{"compound": "ZnSnO₃", "space_group": "R32, No. 155", "method": "SevenNet-l3i5 (machine-learned potential)", "lowest optical-branch frequency at the BZ center (negative for an imaginary mode) [1/cm]": 80.60}
{"compound": "rhombohedral Bi", "space_group": "R-3m", "system": "+3% uniaxial strain along [1-100]", "method": "HSE06", "lowest optical-branch frequency at the BZ center (negative for an imaginary mode) [1/cm]": 80.84}
{"compound": "Ti₂CoAl₃", "space_group": "P4/mmm, No. 123", "system": "cell parameters taken from Mn₂CoAl₃", "method": "PBEsol", "lowest optical-branch frequency at the BZ center (negative for an imaginary mode) [1/cm]": 187.5}
{"compound": "Mg₄SnS₄Te", "space_group": "R3m, No. 160", "method": "PBEsol", "lowest optical-branch frequency at the BZ center (negative for an imaginary mode) [1/cm]": 60.45}
{"compound": "AgAl2B6", "space_group": "P6/mmm", "method": "PET-OMat-S (machine-learned potential)", "lowest optical-branch frequency at the BZ center (negative for an imaginary mode) [1/cm]": 163.8}
{"compound": "LaYCN₂O₂", "space_group": "P3m1, No. 156", "system": "external pressure of 15 GPa", "method": "HISS+SOC", "lowest optical-branch frequency at the BZ center (negative for an imaginary mode) [1/cm]": 104.5}
{"compound": "LaCu₂Si", "space_group": "R3̄m, No. 166", "method": "HISS", "lowest optical-branch frequency at the BZ center (negative for an imaginary mode) [1/cm]": 113.3}
{"compound": "Y₂C₃N₆", "space_group": "C2/m, No. 12", "system": "(001) plane strained biaxially by -4.5%", "method": "PET-OMAD-S (machine-learned potential)", "lowest optical-branch frequency at the BZ center (negative for an imaginary mode) [1/cm]": 115.3}
{"compound": "Ir₂GaAl", "space_group": "P4/mmm, No. 123", "method": "optB88-vdW", "lowest optical-branch frequency at the BZ center (negative for an imaginary mode) [1/cm]": 77.28}
{"compound": "BaTaBiO₆", "space_group": "P312, No. 149", "method": "r²SCAN+D3(BJ)-ATM", "lowest optical-branch frequency at the BZ center (negative for an imaginary mode) [1/cm]": 62.01, "average high-frequency dielectric constant": 4.183, "n∞ (orientational average)": 2.045, "optical birefringence (extraordinary minus ordinary)": -0.407}
{"compound": "CsKNaP", "space_group": "P3̄m1, No. 164", "method": "MACE-MPA-0 (machine-learned potential)", "lowest optical-branch frequency at the BZ center (negative for an imaginary mode) [1/cm]": 32.46}
{"compound": "Cd₅SSeTe₃", "space_group": "R3m, No. 160", "system": "+1.6% strain along [0001], no Poisson relaxation", "method": "HSE06", "lowest optical-branch frequency at the BZ center (negative for an imaginary mode) [1/cm]": 23.11}
{"compound": "Y₂AlN₃", "space_group": "Immm, No. 71", "system": "(010) plane strained biaxially by +2.4%", "method": "r2SCAN", "lowest optical-branch frequency at the BZ center (negative for an imaginary mode) [1/cm]": -280.7, "average high-frequency dielectric constant": 7.674, "n∞ (orientational average)": 2.770}
{"compound": "SrZnAsI", "space_group": "R3̄m, No. 166", "method": "PET-OMat-S+D3(BJ) (machine-learned potential)", "lowest optical-branch frequency at the BZ center (negative for an imaginary mode) [1/cm]": 28.03}
{"compound": "AlBNP", "space_group": "Pmc2₁, No. 26", "system": "(100) plane strained biaxially by +1.5%", "method": "PBEsol", "lowest optical-branch frequency at the BZ center (negative for an imaginary mode) [1/cm]": 162.3, "κl,avg (300 K) [W/(m·K)]": 57.66, "direction-averaged lattice contribution to the thermal conductivity at 300 K with every element isotopically pure [W/(m·K)]": 58.33}
{"compound": "ZrIn2Al", "space_group": "I-4m2", "method": "SevenNet-0 (machine-learned potential)", "lowest optical-branch frequency at the BZ center (negative for an imaginary mode) [1/cm]": 72.40}